At the HSE06 hybrid DFT level, monoclinic Ge3Si4C3 [Cm, #8] shows a conventional cell volume (20 atoms) of 283.8 Å³ and a volume per atom of 14.19 Å³.
According to DFT (PBEsol), tetragonal intermetallic V6CrRu [P4/mmm, #123] has a cell volume V (Z = 1) of 101.1 Å³.
According to DFT (PBE), alpha-trimagnesium dibismuthide has a unit cell volume of 143.2 Å³ and a number of atoms in the cell of 5.
At the DFT-LDA level, ScAsS4 [P-1] shows a cell volume (12 atoms) of 251.4 Å³.
At the r2SCAN meta-GGA level, triclinic intermetallic Mg7Ir2Au2 [P-1, #2] shows a volume of the conventional unit cell (11 atoms) of 200.2 Å³ and a volume per atom of 18.20 Å³.
At the r2SCAN meta-GGA level, orthorhombic RhIrB (rhodium iridium boride) [Pnma, #62] shows a volume of the unit cell of 141.0 Å³ and a number of atoms in the cell of 12.
According to r²SCAN+rVV10, monoclinic NaSbSe2 [Cc, #9] has a unit-cell volume of 435.0 Å³, a number of formula units Z of 4 and a volume per atom of 27.19 Å³.
At the mBEEF level, K2SCl6 [C2/m] shows a cell volume V of 479.4 Å³, a number of atoms in the cell of 18 and a volume per atom of 26.63 Å³.
According to DFT (PBEsol), trigonal intermetallic Pb7GaSn [P312, #149] has a cell volume of 255.3 Å³ and a number of atoms in the cell of 9.
At the r2SCAN meta-GGA level, monoclinic Y4MnFe2GaO12 [P21/c, #14] shows a cell volume (40 atoms) of 447.6 Å³.
According to LAK, trigonal tellurium (remark: doubtful: it relaxed to a cell whose proportions differ from the given one's by over 8%) has a unit cell volume of 126.3 Å³ and a number of atoms in the cell of 3.
At the r2SCAN meta-GGA level, HfZr2Co4Si4 [Imm2] shows a unit-cell volume (Z = 2) of 304.2 Å³ and a volume per atom of 13.83 Å³.
At the r2SCAN meta-GGA level, V8Ga2Al [C2/m] shows a volume of the conventional unit cell (Z = 2) of 306.0 Å³ and a volume per atom of 13.91 Å³.
According to r2SCAN meta-GGA, Y2Ni2Ga [Immm] has a unit cell volume of 183.5 Å³ and a number of atoms in the cell of 10.
At the r2SCAN meta-GGA level, RuCu48Sn15 [Fmm2] shows a unit cell volume of 3564 Å³ and a number of formula units Z of 4.
According to r2SCAN meta-GGA, rhombohedral CaHfAs2 (calcium hafnium arsenide) [R-3m, #166] has a unit cell volume (hexagonal axes) of 272.0 Å³ and a number of atoms in the cell of 12.